{"compound": "cubic Li3Bi", "space_group": "Fm-3m", "method": "r2SCAN", "unit cell volume (Z = 4) [Å³]": 300.8, "volume per atom [Å³]": 18.80}
{"compound": "rock-salt MgTe", "method": "PBEsol", "unit cell volume (8 atoms) [Å³]": 206.0, "volume per atom [Å³]": 25.75}
{"compound": "triclinic GeTa2Te6", "space_group": "P-1, No. 2", "method": "r2SCAN+rVV10", "unit cell volume (72 atoms) [Å³]": 2097, "volume per atom [Å³]": 29.12}
{"compound": "tetragonal Ti2Ag", "space_group": "I4/mmm, No. 139", "method": "mBEEF", "unit cell volume [Å³]": 101.5, "number of formula units Z": 2}
{"compound": "Cs2Fe5Sb4", "space_group": "Cmcm", "method": "PBE", "unit cell volume (44 atoms) [Å³]": 1074, "volume per atom [Å³]": 24.40}
{"compound": "cubic BaBi3", "space_group": "Pm-3m, No. 221", "method": "PBEsol", "unit cell volume [Å³]": 129.4, "number of formula units Z": 1}
{"compound": "β-AlH3", "method": "r2SCAN", "unit cell volume [Å³]": 724.5, "number of atoms in the cell": 64, "volume per atom [Å³]": 11.32}
{"compound": "Hf3ZrSe8", "space_group": "P-42m", "method": "PBEsol", "unit cell volume [Å³]": 275.7, "number of atoms in the cell": 12}